Calculations on HfZrN2O (I4mm) with DFT (PBEsol) yield a lowest optical phonon at the zone centre (negative if imaginary) of 167.2 cm⁻¹.